DFT results

Within r2SCAN+rVV10, a disordered solid solution of CdSn0.367Si0.633P2 (I-42d) is found to have a formation enthalpy of -0.23 eV atom⁻¹. NbB2 (Pmmn) was studied in r2SCAN, where its formation enthalpy equals -0.26 eV atom⁻¹. Measurements on NbB2 (P6/mmm) find a formation enthalpy of -251.2 kJ/mol (298 K). Within LAK, As2Cd4I3 (Pa-3) is found to have a formation enthalpy of -0.52 eV atom⁻¹. O8PbSiSn2 (Imm2) was studied in r2SCAN, where its formation enthalpy equals -1.78 eV atom⁻¹. Within SevenNet-l3i5 (machine-learned potential), antiperovskite OSnSr3 (Pm-3m) is found to have a formation enthalpy of -1.52 eV atom⁻¹. intermetallic HfRu5Cu2 (P3) (no spin) was studied in r2SCAN, where its formation enthalpy equals -0.07 eV atom⁻¹. Na2Nb2SeS5 (Cm) was studied in WC (remark: doubtful: it includes the strain energy of another functional's geometry), where its formation enthalpy equals -1.09 eV atom⁻¹. Within r2SCAN, intermetallic Zr3CuZn8 (R3m) is found to have a formation enthalpy of -0.23 eV atom⁻¹. Ag2MgO4Si (I-42m) was studied in RPA@r2SCAN, where its formation enthalpy equals -1.93 eV atom⁻¹. Within r2SCAN+rVV10, BaGe2S5 (Fd-3m) is found to have a formation enthalpy of -1.00 eV atom⁻¹. CsKPuBr6 (P-31c) was studied in r2SCAN+rVV10, where its formation enthalpy equals -1.78 eV atom⁻¹. the magnesium vanadium oxide Mg2V2O7 (C2/m) was studied in BLYP (remark: doubtful: it includes the strain energy of another functional's geometry), where its formation enthalpy equals -2.73 eV atom⁻¹. As measured, Mg2V2O7 (phase not stated) has a formation enthalpy of -2836 kJ/mol, or -2.672 eV/atom (298 K).